Computed values

Compound & Symmetry & Case & Theory & Result \\
\hline
Mo$_{2}$O$_{3}$ (molybdenum sesquioxide) & R$\bar{3}$c, #167 & - & r²SCAN & shear modulus 169 GPa; Young's modulus (Y) 426 GPa \\
Zn$_{2}$TiO$_{4}$ (dizinc titanate) & P4$_{3}$22, #95 & Ta dopant on a Ti site, 1-in-4 replacement & GGA-PBEsol & substitution energy 1.4 eV \\
SeS$_{2}$ (selenium disulphide) & C2, #5 & - & r²SCAN+rVV10 and r²SCAN & position of the strongest Raman peak 367 cm-1; area percentage of the strongest Raman peak 41; absolute Raman efficiency of the dominant peak 4500 ×10⁻⁹ per cm per sr; total Raman scattering efficiency S 11000 ×10⁻⁹ per cm per sr; average high-frequency dielectric constant ε$_{∞}$ 6.53 \\
CaZn$_{3}$O$_{4}$ & P$\bar{4}$3m, #215 & - & r²SCAN & V/N 13 A^3/atom \\
Bi$_{3}$RhO$_{7}$ & C222$_{1}$, #20 & - & r²SCAN & ΔE$_{f}$ -1.1 eV/atom \\
Na$_{5}$RuO$_{4}$ & C2/m, #12 & double counting: following, bands: pbesol, kelvin: 1200 & PBEsol+DMFT at 1200 K & magnetic-ion share of the DMFT DOS at the gap edge where that share is smaller (0 if gapless or if a wide band sets the gap) 65 % \\
C$_{16}$H$_{15}$N$_{3}$O$_{3}$S & P$\bar{1}$, #2 & - & r²SCAN + spin-orbit coupling & spin splitting of the valence band 0.00 meV; k-linear spin-splitting coefficient of the valence band 0.00 eV Å; CB spin splitting 0.00 meV; spin-splitting coefficient α for conduction electrons 0.00 eV Å \\
CsErTa$_{6}$Cl$_{18}$ & P$\bar{3}$1c, #163 & - & r²SCAN+rVV10 & principal EFG component V$_{zz}$ at the Cs site 3.77 ×10²¹ V/m²; Cs-site field-gradient asymmetry parameter 0.00; unsigned quadrupole coupling constant (QCC) of Cs 0.313 MHz; frequency of the uppermost Cs NQR line 0.067 MHz; principal EFG component V$_{zz}$ at the Ta site -9.55 ×10²¹ V/m²; Ta-site field-gradient asymmetry parameter 0.15 \\
tetragonal tungsten bronze Ba$_{3}$Nb$_{5}$O$_{15}$ & - & (100) surface plane, outermost layer O (out of NbO$_{2}$), subsurface NbO & r²SCAN & outward relaxation of surface O atoms relative to the slab center -0.13 Å \\
ZnInGaTeS3 & P1 & - & r²SCAN+rVV10 & energy above the convex hull 49 meV per atom; atomisation energy per atom 3.46 eV/atom; ρ$_{calc}$ 4.54 g cm⁻³; energy of formation including the spin-orbit interaction -0.727 eV/atom \\
ordered Rb$_{0.5}$K$_{0.5}$ZnSb & P$\bar{3}$m1, #164 & - & r²SCAN+rVV10 & vibrational free energy at 50 K 19 meV per atom; vibrational free energy at 100 K 12 meV per atom; vibrational free energy at 200 K -17 meV per atom; vibrational free energy at 298 K -57 meV per atom; vibrational free energy at 600 K -226 meV per atom; vibrational free energy at 1000 K -509 meV per atom \\
zinc-blende GaAs & F-43m & S on As's site next to Zn on Ga's site & r²SCAN & complex binding energy for (S$_{\mathrm{As}}$-Zn$_{\mathrm{Ga}}$)$^{0}$ formed from S$_{\mathrm{As}}^{+}$ + Zn$_{\mathrm{Ga}}^{-}$ (isolated defects minus complex) 0.55 eV \\